DFT results

Na0.2222Si0.2222O0.5556 glass, vanadium substituting for Si, mean over sites, Fermi level at the valence band's top, against bcc V and Si; r2SCAN meta-GGA (remark: the same calculation in HSE06 failed its lab check; a learned potential made the glass); formation energy (charge +1): 0.40 eV; formation energy (charge 0): 1.55 eV; formation energy (charge -1): 4.59 eV; formation energy (charge -2): 8.93 eV
In0.4O0.6 glass, N interstitial (N(i)), mean over sites, Fermi level at the valence band's top, against N2 molecules; HSE06 hybrid DFT (remark: this method failed its lab check; a learned potential made the glass); formation energy (charge +1): 1.13 eV; formation energy (charge 0): 3.57 eV; formation energy (charge -1): 6.20 eV; formation energy (charge -2): 9.08 eV; formation energy (charge -3): 11.41 eV
Sc0.4O0.6 glass, H substituting for O (HO), mean over sites, Fermi level at the valence band's top, against H2 molecules and O2 molecules; r2SCAN meta-GGA (remark: the same calculation in HSE06 failed its lab check; a learned potential made the glass); formation energy (charge +1): 2.08 eV; formation energy (charge 0): 6.02 eV; formation energy (charge -1): 10.03 eV
Hf0.1818Si0.1818N0.1818O0.4545 glass, H substituting for O (HO), mean over sites, Fermi level at the valence band's top, against H2 molecules and O2 molecules; HSE06 hybrid DFT (remark: this method failed its lab check in oxides; a learned potential made the glass); formation energy (charge +1): 2.35 eV; formation energy (charge 0): 5.95 eV; formation energy (charge -1): 8.55 eV